Task: give the experimental result for U3Ni3Sn4 (I-43d, Y3Au3Sb4 type).
Answer: Sommerfeld coefficient 276 mJ/(mol K²)

Q: What Sommerfeld coefficient has been measured for Nb3Ge (Pm-3n, A15)?
A: 30.32 mJ/(mol K²).

Task: give the experimental result for MgCNi3 (Pm-3m, cubic anti-perovskite).
Answer: Sommerfeld coefficient 27.6 mJ/(mol K²)

Q: What Sommerfeld coefficient has been measured for Ba (low-temperature linear term, rough value)?
A: 2.72 mJ/(mol K²).

Task: give the experimental result for USnRu (P-62m, Fe2P type).
Answer: Sommerfeld coefficient 50.1 mJ/(mol K²)

Q: What Sommerfeld coefficient has been measured for LaORuP (P4/nmm, ZrCuSiAs type)?
A: 3.9 mJ/(mol K²).

Task: give the experimental result for Mg2Si0.3Sn0.7 (polycrystal, 1.7e+20 carriers per cm³, n-type, Sb-doped, Mg excess).
Answer: Sommerfeld coefficient 0.549 mJ/(mol K²)

Q: What Sommerfeld coefficient has been measured for URu2Si2 (paramagnetic state)?
A: 180 mJ/(mol K²).

Q: What Sommerfeld coefficient has been measured for CeIrIn5?
A: 749 mJ/(mol K²).

Task: give the experimental result for MnB.
Answer: Sommerfeld coefficient 5.48 mJ/(mol K²)

Task: give the experimental result for SmFe4P12 (Im-3, filled skutterudite).
Answer: Sommerfeld coefficient 371 mJ/(mol K²)

Task: give the experimental result for PbMo6Se8 (Chevrel).
Answer: Sommerfeld coefficient 28.1 mJ/(mol K²)